{"compound": "NaHgSn", "space_group": "P6_3/mmc, #194", "method": "r2SCAN+rVV10", "optical transmission window width above the lowest-energy plasmon [eV]": 0.00, "width of the spectral range with hyperbolic behavior [eV]": 0.00, "CIELAB chroma": 2, "CIELAB lightness": 87, "a* (+ red, − green)": -1, "b*": 1}
{"compound": "SrRu2C2", "space_group": "I4/mmm, #139", "method": "GGA-PBE", "theoretical electronic band gap [eV]": 0.00}
{"compound": "InGaAlSb3", "space_group": "P3m1, #156", "method": "revTPSS", "theoretical electronic band gap [eV]": 0.00}
{"compound": "RbSrAs", "space_group": "P63/mmc", "method": "r2SCAN+rVV10", "ρ [g/cm³]": 4.43, "energy above the lowest-energy combination of other phases [meV per atom]": 63, "cohesive energy E_c [eV atom⁻¹]": 2.88}
{"compound": "elpasolite Cs2LiLaCl6", "system": "under 1 GPa", "method": "PBEsol+D3(BJ)", "softest optical mode frequency at q = 0 (negative if unstable) [cm^-1]": 19.91}
{"compound": "Rb2CrVCl6", "space_group": "C2/m", "method": "r2SCAN+U+rVV10", "remark": "the magnetic order is undecided", "max. atomic moment [μB]": 3.41, "saturation magnetization [T]": 0.00, "E(lowest non-FM order) − E(FM) [meV per magnetic atom]": -80}
{"compound": "RbCdScTe3", "space_group": "R-3m", "method": "r2SCAN, of the electrons alone, at long wavelengths", "index of refraction": 2.620, "birefringence": 0.359}
{"compound": "KSbF6", "space_group": "P42/mcm", "method": "r²SCAN", "magnetization M [Bohr magnetons per atom]": 0.00}